DFT results

Compound; Space group; Theory; Remark; Result
Cu1 Li3; Fm-3m, No. 225; MACE-MPA-0 (machine-learned potential); -; volume of the unit cell (16 atoms) 245.6 Å³
Ca1 O1; -; r2SCAN+rVV10; -; "volume of the conventional unit cell 109.2 Å³; number of atoms in the cell 8"
B5 Cd1 K3 O10; P21/c, No. 14; GGA-PBEsol; it relaxed far from the starting structure; "conventional cell volume 1081 Å³; number of formula units Z 4"
MoReS4; C2/m; PBE+D3(BJ); -; unit cell volume (24 atoms) 407.5 Å³